DFT results

1. Pb₃SnTe₄ (space group No. 123): GFN1-xTB (tight binding) unit cell volume (Z = 1) 231.3 Å³, volume per atom 28.91 Å³
2. silver tetrachloropalladate (space group No. 123): r2SCAN cell volume 158.3 Å³, number of atoms in the cell 7
3. SnC₂N₂O₂ (space group No. 2): rev-vdW-DF2 unit cell volume 209.5 Å³, number of formula units Z 2
4. Ta₄NiRuC (space group No. 216): r2SCAN conventional cell volume 1623 Å³, number of atoms in the cell 112, volume per atom 14.49 Å³
5. Hg₂Cd₃Se₅ (space group No. 160): PET-MAD-S 1.6 (machine-learned potential) unit-cell volume (hexagonal axes, 30 atoms) 876.9 Å³
6. PbSeO4 (space group I41/amd): r²SCAN+rVV10 unit cell volume (Z = 4) 378.0 Å³
7. cesium hexafluoroarsenate (space group No. 148): r2SCAN unit-cell volume (hexagonal axes) 407.2 Å³, number of atoms in the cell 24
8. AgCu2PSe4 (space group I-42m): r2SCAN unit cell volume (Z = 2) 348.0 Å³
9. AlB2-type niobium diboride: HSE06 unit cell volume (Z = 1) 27.33 Å³, volume per atom 9.110 Å³
10. Si2GeO6 (space group C222): r2SCAN unit cell volume 261.4 Å³, number of atoms in the cell 18, volume per atom 14.52 Å³
11. Ba2ScAgO4 (space group P4/mmm): LDA conventional cell volume (Z = 1) 134.9 Å³, volume per atom 16.86 Å³
12. Sr₂AgSbO₆ (space group No. 87): LDA volume of the unit cell (20 atoms) 258.8 Å³
13. ErPaO4 (space group P4/mmm): r2SCAN unit cell volume (Z = 1) 75.72 Å³
14. NaH₂SI (space group No. 51): HSE06 cell volume V (10 atoms) 250.0 Å³, volume per atom 25.00 Å³
15. Mg₂AgGa (space group No. 225): r2SCAN unit cell volume 292.5 Å³, number of formula units Z 4, volume per atom 18.28 Å³
16. Cs7B12H12 (space group Pm-3): r2SCAN conventional cell volume 816.9 Å³, number of formula units Z 1
17. CaGaAlS₄ (space group No. 63): r2SCAN volume of the unit cell (Z = 4) 637.7 Å³
18. Sn₃SiGe (space group No. 6): PET-OMat-S (machine-learned potential) unit cell volume 609.5 Å³, number of formula units Z 4
19. Na₈Ba₃SrMg₄(PO₄)₈ (space group No. 2): r2SCAN volume of the unit cell 669.8 Å³, number of formula units Z 1, volume per atom 11.96 Å³
20. InAlO₃ (space group No. 8): revPBE unit cell volume 236.0 Å³, number of atoms in the cell 20, volume per atom 11.80 Å³
21. GaBNSb (space group No. 160): LDA unit cell volume (hexagonal axes, Z = 3) 177.4 Å³
22. Sr₂GaSnP (space group No. 11): r²SCAN+rVV10 unit-cell volume (10 atoms) 302.1 Å³, volume per atom 30.21 Å³
23. Cs₂SnAs₂ (space group No. 72): PBE unit cell volume (20 atoms) 834.4 Å³, volume per atom 41.72 Å³
24. Ag4Hg3Sn2Se9 (space group P1): r²SCAN+rVV10 unit cell volume (18 atoms) 486.4 Å³
25. FeZn5O6 (space group Cm): r2SCAN unit cell volume (Z = 2) 286.0 Å³
26. Ag₂Cu₃NiSn₂ (space group No. 38): PBEsol cell volume (Z = 2) 241.9 Å³
27. TlTaTeO₆ (space group No. 149): r2SCAN unit cell volume (Z = 1) 150.7 Å³
28. zinc indium selenide (space group No. 111): r²SCAN+D4 cell volume V (7 atoms) 189.0 Å³
29. LaMnOTe (space group No. 11): r²SCAN+rVV10 cell volume 166.2 Å³, number of atoms in the cell 8
30. MgSnSiO₅ (space group No. 38): PET-MAD-S 1.6 (machine-learned potential) unit cell volume 356.4 Å³, number of atoms in the cell 32
31. Ca₆N₂SbAs (space group No. 225): WC conventional cell volume 864.1 Å³, number of formula units Z 4, volume per atom 21.60 Å³
32. Hf₃NbC₄ (space group No. 221): r2SCAN volume of the unit cell 97.06 Å³, number of formula units Z 1